Simulation summary

At the r²SCAN+rVV10 level, Ta4ReS10 [Cm] shows a conventional cell volume of 571.5 Å³ and a number of atoms in the cell of 30.
According to r2SCAN, Mn5Rh4Te5 [I-4] has a conventional cell volume of 563.9 Å³ and a number of atoms in the cell of 28.